When Ca and Sr on each other's sites in SrCaPdO3 (C2/m) (charge: 0) is calculated with r2SCAN, the E_f (close antisite pair) is 0.06 eV. We ran r2SCAN on Cu and Sn on each other's sites in Cu6SnWS8 (F-43m) (charge: 0) and found that its E_f (close antisite pair) is 3.17 eV. When Al and Pd on each other's sites in Y5PdAl4 (P4/mmm) (charge: 0) is calculated with r2SCAN, the E_f (close antisite pair) is 0.31 eV. When B and Si on each other's sites in Ca3Si9B36C (R3m) (charge: 0) is calculated with r2SCAN, the E_f (close antisite pair) is 1.43 eV. We ran r2SCAN on Ce and Hf on each other's sites in CeHf3O8 (P-1) (charge: 0) and found that its E_f (close antisite pair) is -0.16 eV. We ran r2SCAN on Au and Ca on each other's sites in Ca5Au2 (C2/c) (charge: 0) (remark: ends as another defect, in which an exchanged atom lies far from the site that it was given) and found that its E_f (close antisite pair) is 2.11 eV. We ran r2SCAN on Gd and Ru on each other's sites in gadolinium ruthenate (Fd-3m) (charge: 0) and found that its E_f (close antisite pair) is 3.28 eV. When Ga and In on each other's sites in InGa7O12 (P-1) (charge: 0) is calculated with r2SCAN, the E_f (close antisite pair) is 0.19 eV.